Computed values

Cr2EuKO8 (C2/m, monoclinic) by r2SCAN => stiffness coefficient c11 22.8 GPa, stiffness coefficient c12 9.3 GPa, stiffness coefficient c13 8.3 GPa, stiffness coefficient c22 76.1 GPa, stiffness coefficient c23 24.8 GPa, stiffness coefficient c33 38.9 GPa
Mn2SrBaO5 (P4/mmm, tetragonal) by HSE06 => calculated minimum direct band gap 3.00 eV
SnSSe (C2/c, monoclinic), nanosheet, 2 layers by rVV10 => hole conductivity effective mass (directional harmonic mean) 1.448 mₑ
Li2CuFeRh4O9 (P-6m2) by r²SCAN+U => crystallographic density Dx 6.45 g cm⁻³, energy above the convex hull of competing phases 32 meV/atom
Sc3NiAl3Sn2 (P-62m) by r2SCAN (remark: metallic, and in good metals electrons carry most of the heat) => bulk-to-shear modulus ratio 1.66, P-wave velocity VP 5.67 km/s, transverse wave speed cT 3.27 km/s, average speed of sound 3.63 km/s, characteristic Debye temperature Θ 405 K, minimum lattice thermal conductivity κ_min 0.95 W/(m·K)
CdCu2GeTe3S (Cm, monoclinic), Va_Cd, in the growth that favours it most by r²SCAN+rVV10 with HSE06 band edges => formation energy at the VBM for charge state 0 1.21 eV, formation energy at the VBM for charge state -1 1.24 eV, formation energy at the VBM for charge state -2 1.35 eV
Bi24O41As2 (P222, orthorhombic) by r2SCAN => shear modulus G 29 GPa, Young's modulus E 75 GPa
Co3Y2Si5 (C2/c, monoclinic) by r2SCAN => formation energy from the elements -0.71 eV per atom
Al2SiTe (I-42d, tetragonal) by r²SCAN+rVV10 => electric field gradient Vzz at Al -5.16 ×10²¹ V/m², electric field gradient asymmetry η at the aluminum nucleus 0.50, magnitude of CQ(Al) 18.3 MHz, highest nuclear quadrupole resonance frequency of aluminum 5.25 MHz, electric field gradient Vzz at Si -0.173 ×10²¹ V/m², electric field gradient asymmetry η at the silicon nucleus 0.00
Sc2Ca2O5 (P-3m1, trigonal) by r2SCAN => formation energy from the elements -3.44 eV per atom
CrTlGeSe3 (P21/m, monoclinic) by r²SCAN+rVV10 => electron effective mass in a direction tilted 2 degrees from the c axis 0.35 mₑ, electron effective mass along b 0.59 mₑ, conduction-band effective mass 2° off the bc-plane normal 1.4 mₑ
Cu5Ni4Co (C2/m, monoclinic) by r²SCAN+SOC => anisotropy constant K 0.14 MJ/m³, magnetic anisotropy energy (MAE) 0.099 meV per magnetic atom, μ₀H_a 0.90 T, magnetic hardness parameter κ 1.06, theoretical maximum energy product 32 kJ/m³, magnetization due to electron spin 0.40 T